Computed values

PBEsol predicts that In₃PAs₂ in P3m1 has a unit-cell volume of 163.4 Å³ and a number of formula units Z of 1.